Simulation summary

## ordered Mg₀.₁₂₅Zn₀.₈₇₅Te (space group I4̄2m)
GGA-PBEsol results
conventional cell volume (32 atoms): 915.0 Å³
volume per atom: 28.59 Å³

## Zr₄Co₇Ge₆ (space group Im3̄m)
MACE-MPA-0 (machine-learned potential) results
unit cell volume: 496.3 Å³
number of atoms in the cell: 34
volume per atom: 14.60 Å³

## ZnFeInO₄ (space group R3m)
r2SCAN+U+rVV10 results
volume of the unit cell (hexagonal axes, 21 atoms): 247.2 Å³

## Cs₂LiSbI₆ (space group Fm3̄m)
GGA-PBEsol results
unit-cell volume: 1638 Å³
number of formula units Z: 4

## CsCl-type SrCd
r²SCAN results
unit cell volume (2 atoms): 65.68 Å³
volume per atom: 32.84 Å³

## SrLaTe2 (space group R-3m)
r2SCAN+rVV10 results
unit cell volume (hexagonal axes, 12 atoms): 420.1 Å³

## zirconium tetrachloride (ZrCl₄) (space group P2/c)
PBE+D3(BJ) results
conventional cell volume: 275.6 Å³
number of formula units Z: 2
volume per atom: 27.56 Å³

## lanthanum indate (LaInO₃) (space group P6₃/mmc)
r²SCAN results
cell volume: 157.0 Å³
number of atoms in the cell: 10

## gamma-TiCu (space group P4/nmm)
rev-vdW-DF2 results
unit-cell volume: 56.54 Å³
number of formula units Z: 2

## Li2TaNbO6 (space group R3)
AM05 results
cell volume (hexagonal axes): 319.8 Å³
number of atoms in the cell: 30

## Fe₃Pt₂Ga (space group Cmmm)
r2SCAN+rVV10 results
cell volume V: 160.6 Å³
number of atoms in the cell: 12
volume per atom: 13.38 Å³

## NaLiSe (space group F-43m)
r²SCAN results
conventional cell volume: 269.5 Å³
number of atoms in the cell: 12

## KAgAlF₅ (space group Pmmm)
r²SCAN results
conventional cell volume: 119.6 Å³
number of atoms in the cell: 8

## Al₃PAs₂ (space group P3m1)
PET-OMat-S+D3(BJ) (machine-learned potential) results
conventional cell volume (Z = 1): 131.4 Å³

## HgZnS₂ (space group R3m)
PET-OMAD-S (machine-learned potential) results
cell volume (hexagonal axes): 265.2 Å³
number of formula units Z: 3
volume per atom: 22.10 Å³

## fluorite cadmium fluoride
GGA-PBE results
unit-cell volume: 165.4 Å³
number of atoms in the cell: 12